RbCrHfF7 (Amm2); r2SCAN+U; magnetic moment: 0.00 μB/formula unit
rhombohedral CaZr4As5 (R-3m, no. 166); DFT (r2SCAN); magnetic moment per formula unit: 0.00 μB
monoclinic La4Cu3WO12 (P2_1/c, no. 14); r2SCAN+U; total magnetic moment: 0.00 μB/formula unit
Fe2PtB3 (Cmcm); DFT (PBE) (remark: not the ground state); magnetic moment: 1.31 μB per formula unit
cubic Ba2RuInO6 (Fm-3m, no. 225); AM05 (remark: not the ground state); net magnetic moment: 3.0 μB per formula unit
Cd3In2S6 (P3m1); r2SCAN+rVV10; total spin moment per formula unit: 0.00 μB
monoclinic FeCo4Ni8 (C2/m, no. 12); hybrid DFT (HSE06); net magnetic moment: 16.91 μB per formula unit
SrAu3Ni2 (P6/mmm); vdW-DF-cx; total spin moment per formula unit: 0.00 μB
cubic HfNiBi (F-43m, no. 216); DFT (r2SCAN); total spin moment per formula unit: 0.00 μB
monoclinic Sc2WN4 (P2/c, no. 13); DFT (r2SCAN); magnetic moment per formula unit: 0.00 μB
rhombohedral LaBiFe2O6 (R32, no. 155); SCAN (remark: another spin order may be lower); total spin moment: 8.76 μB per formula unit
tetragonal KYNi3As3O (P4/nmm, no. 129); DFT (PBEsol); net magnetic moment: 0.00 μB per formula unit
monoclinic MnFeAu4Pd3 (Cm, no. 8); BLYP (remark: another spin order may be lower); total magnetic moment: 7.78 μB per formula unit
low-temperature Mn4Al11; DFT (PBEsol) (remark: the magnetic order is undecided); total magnetization per formula unit: 0.00 Bohr magnetons
tetragonal Zr3Cu4Si6 (I4/mmm, no. 139); DFT (r2SCAN); total magnetic moment per formula unit: 0.00 μB
monoclinic CsAsOF4 (P2_1/c, no. 14); r2SCAN+rVV10; total spin moment per formula unit: 0.00 μB